{"formula": "CaYNi4P4", "sg": "P4/mmm", "xc": "DFT (r2SCAN)", "optical dielectric constant (real part, 633 nm)": 1.7, "imaginary part of the dielectric constant at a wavelength of 633 nm": 13}
{"formula": "Sr3In3Ga2", "sg": "Cmcm", "xc": "DFT (r2SCAN)", "optical dielectric constant (real part, 633 nm)": 3.6, "imaginary part of the dielectric constant at a wavelength of 633 nm": 26}
{"formula": "Co3Ni4", "sg": "I4/mmm", "xc": "DFT (r2SCAN)", "optical dielectric constant (real part, 633 nm)": -10, "imaginary part of the dielectric constant at a wavelength of 633 nm": 22}
{"formula": "Y3Ni3Zn8", "sg": "Immm", "xc": "DFT (r2SCAN)", "optical dielectric constant (real part, 633 nm)": -11, "imaginary part of the dielectric constant at a wavelength of 633 nm": 18}